Within r2SCAN, Mo substituting for W in MnWN2 in P63/mmc (1 in 8) is found to have a density of states within about 0.4 eV of the Fermi level of 0.201 states/eV per atom, a spin polarisation near the Fermi level of -6.19 %, a net spin moment of the cell of 39.77 μB and a largest spin moment on one atom of 4.246 μB.

In3Al2GaP6 in C2/m was studied in PBEsol, where its density of states within about 0.4 eV of the Fermi level equals 0.456 states/eV per atom, its highest zone-centre vibration of the computed cell equals 295.7 cm⁻¹ and its energy of mixing from InAlP2 and InGaP2 in the R-3m structure equals 1.065 meV/atom.

A neutral Te-site vacancy (site 2 of 8) in Mo2Te8TiW in P1 (24 atoms per supercell) was studied in r²SCAN+rVV10, where its density of states within about 0.4 eV of the Fermi level equals 0.205 states/eV per atom.

Within AM05, Co2Si2W in Fmmm is found to have a density of states within about 0.4 eV of the Fermi level of 0.749 states/eV per atom.

TiNbCo6 in Fm-3m was studied in PBEsol, where its density of states within about 0.4 eV of the Fermi level equals 1.244 states/eV per atom.

Within HSE06, CuSe4Ta4Te4 in F-43m is found to have a density of states within about 0.4 eV of the Fermi level of 0.612 states/eV per atom.

Ag2B in Immm was studied in r2SCAN, where its density of states within about 0.4 eV of the Fermi level equals 0.405 states/eV per atom and its highest zone-centre vibration of the computed cell equals 299.3 cm⁻¹.

NbSn2 in Fddd (under 4 GPa) was studied in PBEsol, where its density of states within about 0.4 eV of the Fermi level equals 0.514 states/eV per atom.